Computed values

C2S7Cl6 (space group P-1, No. 2) by r²SCAN+rVV10 -> carbon 2p occupation number per atom 2.8, sulfur 3p occupation number per atom 4.1, DOS-weighted average of E − E_VBM over occupied S 3p states -3.07 eV, chlorine 3p occupation number per atom 5.0, DOS-weighted average of E − E_VBM over occupied Cl 3p states -3.14 eV